Computed values

* Ca4V2O9 in P-3c1: GW (G0W0@r2SCAN) renormalisation factor Z at the valence-band maximum 0.72, quasiparticle residue at the bottom of the conduction band 0.72
* Ba2CuO2Br in R-3m: GW (G0W0@r2SCAN) renormalisation factor Z at the valence-band maximum 0.69, quasiparticle residue at the bottom of the conduction band 0.81
* Cu9SbAs2S12 in I-42m: GW (G0W0@HSE06) renormalisation factor Z at the valence-band maximum 0.72, quasiparticle residue at the bottom of the conduction band 0.75
* Ag2InGaSe4 in I-4: GW (G0W0@r2SCAN) renormalisation factor Z at the valence-band maximum 0.75, quasiparticle residue at the bottom of the conduction band 0.79
* Cu2HgSnTe2S2 in C2: GW (G0W0@HSE06) renormalisation factor Z at the valence-band maximum 0.72, quasiparticle residue at the bottom of the conduction band 0.76
* CuAlBr4 in P-42c: GW (G0W0@r2SCAN) renormalisation factor Z at the valence-band maximum 0.72, quasiparticle residue at the bottom of the conduction band 0.83
* BaTi2O5 in C2/m: GW (G0W0@r2SCAN) renormalisation factor Z at the valence-band maximum 0.73, quasiparticle residue at the bottom of the conduction band 0.75